With EAM (force field), we obtain for FeCo2Pt (space group P2/m) a cell volume V of 47.42 Å³ and a number of formula units Z of 1.

Calculations on La2YZrAs4 (space group P2/m) with r2SCAN+rVV10 yield a volume of the conventional unit cell (Z = 1) of 202.9 Å³ and a volume per atom of 25.36 Å³.

With PET-MAD-S 1.6+D3(BJ) (machine-learned potential), we obtain for In2AlPAs2 (space group Cm) a volume of the conventional unit cell of 302.1 Å³, a number of atoms in the cell of 12 and a volume per atom of 25.17 Å³.

Calculations on Mg2NiPtSn2 (space group P-4m2) with DFT (r2SCAN) yield a volume of the conventional unit cell of 118.4 Å³, a number of atoms in the cell of 6 and a volume per atom of 19.74 Å³.

With DFT (r2SCAN), we obtain for CuTeCl6 (space group C2) a unit cell volume (16 atoms) of 449.3 Å³.

Calculations on HfTiPd14 (space group P4/mmm) with DFT (r2SCAN) yield a volume of the unit cell of 242.4 Å³ and a number of formula units Z of 1.

With DFT (r2SCAN), we obtain for K2PbSc2O6 (space group C2/m) a volume of the conventional unit cell (Z = 2) of 341.0 Å³.

Calculations on erlichmanite (osmium(IV) sulfide) with vdW-DF3-opt2 yield a conventional cell volume (Z = 4) of 180.0 Å³.

With DFT (r2SCAN), we obtain for InTe (space group Fm-3m) a unit cell volume of 242.0 Å³, a number of formula units Z of 4 and a volume per atom of 30.26 Å³.

With r2SCAN+D3(BJ), we obtain for CdTiTeO6 (space group P312) a cell volume V (9 atoms) of 109.6 Å³.

With PET-OMat-S (machine-learned potential), we obtain for Ru4GeSi3 (space group P4/mmm) a unit cell volume of 103.8 Å³ and a number of formula units Z of 1.

With N12-SX, we obtain for Sr2PtH4 (space group I4/mmm) a volume of the conventional unit cell (Z = 2) of 207.5 Å³.

Calculations on rock-salt thorium(IV) carbide with DFT (PBEsol) yield a unit cell volume (8 atoms) of 148.4 Å³.

Calculations on Fe3PtPd2 (space group Cmmm) with DFT (r2SCAN) yield a unit cell volume (Z = 2) of 165.2 Å³.

With PW91, we obtain for fluorite-type PtSn2 a unit cell volume (Z = 4) of 281.7 Å³.

With PET-OMat-S (machine-learned potential), we obtain for NaCa4B3N6 (space group Im-3m) a unit cell volume (28 atoms) of 386.5 Å³ and a volume per atom of 13.80 Å³.